Simulation summary

DFT (r2SCAN) run on CaZnAl [Imm2, no. 44] finished: CIE 1976 lightness = 83, colour parameter a* = 0.00, CIE 1976 b* coordinate = 4, chroma (C*ab) = 4
DFT (r2SCAN) run on Ta3Au4 [I4/mmm, no. 139] finished: ρλ product along the least favorable axis = 58.0 ×10⁻¹⁶ Ω m²
MS2 run on sodalite-type Ca4Al6WO16 [I-43m, no. 217] finished: ΔEf = -3.00 eV/atom
HSE06+SOC run on YInS2 [R3m] finished: intrinsic Seebeck coefficient at 900 K with DOS scattering = 803 μV/K
DFT (r2SCAN) run on DyGaSn [Cmcm, no. 63], (130)-oriented surface finished: γ_surf = 0.67 J m-2
r2SCAN+rVV10 run on MgZr4Te8 [C2/m, no. 12] finished: average volume per atom = 29.4 Å^3/atom
r2SCAN+rVV10 run on trigonal Sb2Te(0001)/cubic Sr3BiN(110) stack finished: minimum atom–atom distance between film and substrate = 3.23 Å, interface dipole barrier = 2.04 eV
r2SCAN+rVV10 run on BaYAgSe2S [Cmcm, no. 63] finished: average volume per atom = 25.6 Å^3/atom